First-principles data

Task: estimate the r2SCAN meta-GGA result for zinc iodate (Zn(IO<sub>3</sub>)<sub>2</sub>) (P2<sub>1</sub>, no. 4).
Answer: electron effective mass at 4° from the c axis 1.1 m_e, electron effective mass m<sub>e</sub>* along the b direction 1.9 m_e and m<sub>n</sub>* at 4° to the bc-plane normal 2.0 m_e

Task: estimate the r2SCAN with HSE06 band edges result for Sm on Mg's site in Mg2TiO4 (P4122) (site 4c at 0.25 0.25 0.38) (remark: further charges may be stable; 4f levels left out).
Answer: transition level ε(+/0) measured from the VBM 4.21 eV and transition level ε(+/0) measured down from the CBM 1.03 eV

Task: estimate the r2SCAN meta-GGA result for HfMoMn<sub>4</sub> (F-43m, no. 216).
Answer: calculated energy gap 0.00 eV

Q: What does r2SCAN+rVV10 and r2SCAN give for C8H7O9Tb (P-1)?
A: The Fröhlich polaron constant α of conduction electrons is 5.80, the hole Fröhlich parameter α<sub>h</sub> is 6.21 and the mean LO phonon frequency ω<sub>LO</sub> is 54 meV.